Simulation summary

r2SCAN run on Ca₂Fe₇O₁₁ (C2/m) finished: cell volume V (Z = 2) = 418.4 Å³
PBEsol+D3(BJ) run on SrP₆ (Fddd) finished: unit cell volume = 1059 Å³, number of formula units Z = 8
r2SCAN run on Ba₉In₄ (I4/m) finished: cell volume (Z = 2) = 1195 Å³, volume per atom = 45.95 Å³
r2SCAN+rVV10 run on C₂₃H₁₆ (P-1) finished: unit cell volume = 723.1 Å³, number of atoms in the cell = 78
r2SCAN run on GaP (I4mm) finished: volume of the unit cell = 71.78 Å³, number of formula units Z = 2
r2SCAN+rVV10 run on Tl₃U₃VS₈ (R-3m) finished: unit cell volume (hexagonal axes, 45 atoms) = 1202 Å³, volume per atom = 26.70 Å³
EAM (force field) run on NiCuAl₂ (P2/m) (remark: doubtful: it relaxed to a cell whose proportions differ from the given one's by over 8%) finished: cell volume V = 56.67 Å³, number of formula units Z = 1
vdW-DF2 run on wurtz-kesterite Li₂ZnSnSe₄ finished: unit cell volume (Z = 2) = 433.0 Å³